Calculated properties

| crystal | symmetry | system | theory | remark | result | expt. |
|---|---|---|---|---|---|---|
| Sr3Cr2HfO9 | #5 | - | r2SCAN+U and HSE06 | - | static dielectric constant 40 | - |
| YCo3B2 | #191 | at 10 GPa | HSE06 | - | lowest optical-branch frequency at the BZ center (negative for an imaginary mode) 180.3 cm-1 | - |
| Rb3Ag | #11 | - | anisotropic Eliashberg theory in PBEsol | - | anisotropic Eliashberg T_c 0.0 K | - |
| Mn4AuS8 | #216 | - | r²SCAN | - | cell volume per atom 19 Å³/atom | - |
| Cs3PbCd2F9 | P-3m1 | - | r²SCAN | - | distance to the convex hull 1 meV per atom; atomisation energy per atom 3.72 eV per atom; density 5.74 g cm⁻³; ΔE_f with SOC -2.696 eV per atom | - |
| Ti6RhSb2 | #189 | - | r²SCAN | - | magnetic moment per atom 0.0 μ_B/atom | - |
| BaCaCo2F8 | P-1 | - | r2SCAN+U shifted to the HSE06 gap | - | n_∞ 1.50; ε_∞ 2.26; n(589 nm) 1.51; static electronic birefringence 0.023; birefringence Δn at 589 nm 0.025; Abbe number 74 | - |
| RbGd2CuTe4 | #63 | - | r2SCAN+rVV10 | - | unsigned on-site spin magnetic moment (Gd, w/ SOC) 6.99 μB | - |
| EuGe2 | #65 | - | r²SCAN | - | real part of the dielectric function at 633 nm -5.0; dielectric loss factor ε″ at 633 nm wavelength 15 | - |
| tetragonal MoO2(001) deposited on monoclinic ScTaO4(010) | - | - | r2SCAN+rVV10 with HSE06 band edges | this method failed a lab check: a barrier's change between two metals on one substrate | n-type Schottky barrier height 2.00 eV; p-type Schottky barrier height 3.80 eV | - |
| SrDy3Si4 | #31 | - | r2SCAN+rVV10 | 4f levels left out | calculated band gap E_g 0.0 eV | - |
| 4H-ZnS | - | -0.8% [0001] uniaxial strain | HSE12 | - | calculated smallest direct gap 3.846 eV | unstrained ZnS (4H, P63mc): band gap 3.85 eV |
| V2Fe4ZnSi | #123 | (111) face | r²SCAN | - | vacuum work function 4.3 eV | - |
| MnNiO2 | Cmmm | at 12 GPa | SevenNet-0 (machine-learned potential) | - | cell volume per atom 10 Å³/atom | - |
| rhombohedral perovskite LaGaO3 | - | Ga antisite on the La site (GaLa), under the most favorable growth conditions for the defect | r2SCAN with HSE06 band edges | - | formation energy with the Fermi level at midgap 2.61 eV | - |
| Cd2Sn2SbP3 | C2 | - | HSE06 + SOC | - | intrinsic conductivity per unit relaxation time (σ/τ) along the best-conducting principal axis at T = 600 K 0.0014 ×10¹⁸ per Ω m s; intrinsic conductivity per unit relaxation time (σ/τ) along the best-conducting principal axis at T = 900 K 0.036 ×10¹⁸ per Ω m s; second-largest principal value of intrinsic σ/τ at 600 K 0.0013 ×10¹⁸ per Ω m s; second-largest principal value of intrinsic σ/τ at 900 K 0.033 ×10¹⁸ per Ω m s; smallest principal value of intrinsic σ/τ at 600 K 0.0012 ×10¹⁸ per Ω m s; smallest principal value of intrinsic σ/τ at 900 K 0.029 ×10¹⁸ per Ω m s | - |